First-principles data

At the r2SCAN level, orthorhombic GaIrSr3 (#59) shows a wavelength of the reflectance dip of 500 nm and a reflectance at the dip of 40 %.
According to r2SCAN, Sc2NiZn (P4/mmm) has a wavelength of the reflectance dip of 600 nm and a reflectance at the dip of 34 %.
At the r2SCAN level, orthorhombic AgS4SnZr (#74) shows a wavelength of the reflectance dip of 580 nm and a reflectance at the dip of 24 %.
At the r2SCAN level, Sc2Cu2In (P4/mbm) shows a wavelength of the reflectance dip of 580 nm and a reflectance at the dip of 47 %.
At the r2SCAN level, tetragonal AuBiMg2 (#123) shows a wavelength of the reflectance dip of 440 nm and a reflectance at the dip of 63 %.
At the r2SCAN level, tetragonal HfIr2 (#141) shows a wavelength of the reflectance dip of 490 nm and a reflectance at the dip of 49 %.
According to r2SCAN+rVV10, monoclinic CuRbScSe3 (#11) has a wavelength of the reflectance dip of 720 nm and a reflectance at the dip of 13 %.
According to r2SCAN, hexagonal ordered BaZnGe0.5Si0.5 (#187) has a wavelength of the reflectance dip of 460 nm and a reflectance at the dip of 34 %.